Crystal, Space group, System, Method, Remark, Surface energy γ [J/m²]
TaW2B2(100) surface, "P4/mbm, #127", -, r2SCAN meta-GGA, -, 3.0
Rh3NiGa2, P4/mmm, "(110) surface, 8.4 Å film", r2SCAN meta-GGA, -, 1.7
MgTi5Cr6Ge6(010) surface, "Amm2, #38", -, r2SCAN meta-GGA, -, 1.9
NbMoN(100) surface, "P4/nmm, #129", 6.1 Å thick film, HSE06 hybrid DFT, doubtful: it includes the strain energy of another functional's geometry, 3.3
Y2Sc3O7, C2/m, (20-3) surface, r2SCAN meta-GGA, -, 1.4
YCu2Ge2, I4/mmm, (104) surface, r2SCAN meta-GGA, -, 1.2
CuMgVO4(111) surface, "Cmcm, #63", "terminated by half a layer of MgO2, with Cu beneath", r2SCAN meta-GGA, -, 0.8
BaBiBO4(110) surface, "C2/m, #12", 9.5 Å thick film, r2SCAN meta-GGA, -, 0.7
Hf2(CN2)N2(01-11) surface, "P-3m1, #164", -, r2SCAN meta-GGA, -, 1.0
Na2Li2B2O5, Cmcm, "(100) surface, ending in Na2Li2B2O5 over Na2Li2B2O5", r2SCAN meta-GGA, -, 0.7
Dy4NiZn(511) surface, "F-43m, #216", spin-unpolarized, r2SCAN meta-GGA, -, 1.2
ScNiSb(210) surface, "F-43m, #216", spin-unpolarized, r2SCAN meta-GGA, perhaps lowered by a distortion, 0.4
InSnBr3, R3c, (10-11) surface, r2SCAN+rVV10, -, 0.2
CdPtF6, R-3, (01-12) surface, r2SCAN meta-GGA, -, 0.4
IrInO4(001) surface, "P2/c, #13", 10.6 Å thick film, r2SCAN meta-GGA, -, 1.4
Fe3Ir8(10-1) surface, "C2/m, #12", -, r2SCAN meta-GGA, -, 2.8
La4Ge2Bi(001) surface, "I-42d, #122", -, r2SCAN meta-GGA, -, 0.9
YAgAl(11-20) surface, "P-6m2, #187", 4.6 Å thick film, r2SCAN meta-GGA, "doubtful: the cells may differ in a second way, such as a distortion that only some of them made, so their differences needn't come from the stated change", 1.4
SrTaF7(010) surface, "P2_1/m, #11", 14.4 Å thick film, r2SCAN+rVV10+SOC, -, 0.4
stannite Cu2MnSnS4(001) surface, "I-42m, #121", "terminated by half a layer of Cu, with 2 S beneath", r2SCAN meta-GGA, -, 0.4
Ca2BiF(211) surface, "P4/nmm, #129", -, r2SCAN+rVV10, -, 0.7
Ru3CuAl8(010) surface, "Immm, #71", 8.3 Å thick film, MACE-MPA-0 (machine-learned potential), -, 1.5
CsPbLaF6(110) surface, "Imm2, #44", -, r2SCAN meta-GGA, -, 0.2
CaNi2SiP(113) surface, "P4/nmm, #129", spin-unpolarized, r2SCAN meta-GGA, -, 1.4
FeTa2O6(010) surface, "C2/m, #12", 5.6 Å thick film, r2SCAN+rVV10, doubtful: it includes the strain energy of another functional's geometry, 1.3
InGa3N4(10-10) surface, "P6_3mc, #186", "same orientation, cut at a different position", r2SCAN meta-GGA, -, 1.7
K2TiAs2(130) surface, "Ibam, #72", -, r2SCAN meta-GGA, -, 0.3
TlF3(010) surface, "Pnma, #62", "F-terminated, with TlF beneath", r2SCAN meta-GGA, -, 0.3
RbSb(101) surface, "P2_12_12_1, #19", -, r2SCAN+rVV10, -, 0.2
Ti6O2N, P-31m, (0001) surface, r2SCAN meta-GGA, -, 2.1
Mg3YSc3, P63/m, "(0001) surface, 10.5 Å film", DFT-LDA, doubtful: it includes the strain energy of another functional's geometry, 1.1
CuAt(110) surface, "F-43m, #216", -, r2SCAN+rVV10, -, 0.2